Simulation summary

At the DFT-HSE06 level, the Se self-interstitial in Al$_2$TeSe$_2$ (space group I4$_1$md, No. 109) shows a transition level above valence band (+1/0) of 0.30 eV, a transition level below conduction band (+1/0) of 2.99 eV, a transition level above valence band (0/-1) of 2.29 eV and a transition level below conduction band (0/-1) of 0.99 eV.
According to r²SCAN+rVV10, RbMg$_4$Bi$_2$As (space group P4/mmm, No. 123) has a field gradient Vzz (As) of -3.19 ×10²¹ V/m², a field gradient's asymmetry (As) of 0.00, a quadrupole coupling size (As) of 24.0 MHz and a highest NQR line (As) of 12.0 MHz.
At the MACE-MPA-0 (machine-learned potential) level, Li$_2$SrO$_2$ (space group P-3m1, No. 164) (remark: without LO-TO splitting) shows a highest zone-center phonon frequency of 485 cm⁻¹.
At the DFT-r2SCAN level, Ca2LaCu6 (space group P6/mmm) shows a net magnetic moment of 0.0 μB per atom.
According to DFT-HSE06, a Br dopant on a Te site (next to 3 Au, 1 Sb and 2 Sn) in AuSnSbTe$_3$ (space group P2$_1$/m, No. 11) (1/12 substitution) has a substitution energy of -0.1 eV.
At the SevenNet-0 (machine-learned potential) level, RePt6Zn (space group P4/mmm) shows an elastic constant C44 of 58.90 GPa, a Poisson's ratio (Hill average) of 0.412, a longitudinal speed of sound in a polycrystal of 4.025 km/s, a transverse speed of sound in a polycrystal of 1.558 km/s and an elastic Debye temperature of 211.9 K.
At the DFT-r2SCAN level, LiSr$_2$RuN$_4$ (space group P2$_1$/m, No. 11) shows an electron density of states mass of 9.5 m_e, an effective density of conduction states at 300 K of 7.3e+20 per cm³, a distance to the next conduction band of its spin of 0.00 eV, a hole mass of 4.1 m_e, a hole density of states mass of 10 m_e and an effective density of valence states at 300 K of 8.5e+20 per cm³.
According to DFT-r2SCAN, Nb$_4$Au$_2$CN (space group P-3m1, No. 164) has a mean Bader basin volume (Nb) of 13.0 Å³, a mean Bader basin volume (Au) of 22.8 Å³, a mean Bader basin volume (C) of 11.3 Å³ and a mean Bader basin volume (N) of 10.0 Å³.